IrCo₁₄La₃ in #189
functional: DFT (r2SCAN)
volume of the conventional unit cell (Z = 1): 270.5 Å³

Al₂GaN₃ in #44
functional: DFT (PBEsol)
volume of the conventional unit cell (12 atoms): 129.2 Å³
volume per atom: 10.77 Å³

BeO in #136
functional: r2SCAN+D3(BJ)-ATM
cell volume: 56.50 Å³
number of formula units Z: 4

HgCs₂GeSe₄ in #121
functional: DFT (PBEsol)
unit cell volume: 505.2 Å³
number of formula units Z: 2

TaTiVC₃ in #44
functional: PET-OMat-S (machine-learned potential)
conventional cell volume: 122.4 Å³
number of formula units Z: 2

In3AlN4 in Pm
functional: PET-OMAD-S (machine-learned potential)
cell volume: 113.0 Å³
number of formula units Z: 1

Ag₃KSe₂ in #12
functional: r2SCAN+rVV10
unit cell volume (24 atoms): 562.6 Å³

Zn₅CdMgSe₇ in #160
functional: DFT (r2SCAN)
conventional cell volume (hexagonal axes, 42 atoms): 1009 Å³

GdSiI in P-3m1
functional: r2SCAN+rVV10
conventional cell volume: 166.6 Å³
number of atoms in the cell: 6
volume per atom: 27.77 Å³

C₁₃H₆F₄O₄Se in #19
functional: r2SCAN+D3(BJ)
unit cell volume: 1213 Å³
number of atoms in the cell: 112

L12 TiAl3 in Pm-3m
functional: PET-MAD-S 1.6 (machine-learned potential)
volume of the unit cell (4 atoms): 62.05 Å³

Ti₂ZrGeO₈ in #3
functional: rigid-ion Morse (force field)
volume of the conventional unit cell (Z = 1): 142.0 Å³
volume per atom: 11.83 Å³

Fe₂CdSrO₆ in #155
functional: DFT (r2SCAN)
volume of the conventional unit cell (hexagonal axes): 326.1 Å³
number of atoms in the cell: 30

Ga₅NP₄ in #82
functional: hybrid DFT (HSE06)
unit cell volume: 363.0 Å³
number of atoms in the cell: 20

Al₄PtCuMo₈Nb₂ in #8
functional: DFT (PBEsol)
conventional cell volume (Z = 2): 483.8 Å³
volume per atom: 15.12 Å³

In2Ga2AsP2Sb in P2
functional: hybrid DFT (HSE06)
volume of the unit cell: 206.5 Å³
number of atoms in the cell: 8

InMn₃C in #221
functional: DFT (PBEsol)
volume of the unit cell: 57.52 Å³
number of atoms in the cell: 5
volume per atom: 11.50 Å³

ZnCd₃Se₃Te in #8
functional: Stillinger-Weber (force field)
cell volume V: 445.5 Å³
number of atoms in the cell: 16
volume per atom: 27.84 Å³

Zr₂N₂Te in #194
functional: r2SCAN+rVV10
unit cell volume: 166.0 Å³
number of formula units Z: 2
volume per atom: 16.60 Å³

HfNbCS in P-6m2
functional: DFT (PBEsol)
unit cell volume (8 atoms): 111.1 Å³

InCu₂ScO₄ in #164
functional: DFT (LDA)
cell volume V: 102.0 Å³
number of formula units Z: 1

Ga₃Zn₃Au₂ in #155
functional: hybrid DFT (HSE06)
unit cell volume (hexagonal axes, 24 atoms): 390.0 Å³

Sc3S4 in C2/m
functional: DFT (r2SCAN)
conventional cell volume: 282.1 Å³
number of formula units Z: 2
volume per atom: 20.15 Å³

1T-RhTe₂
functional: r2SCAN+rVV10
unit-cell volume (Z = 1): 72.27 Å³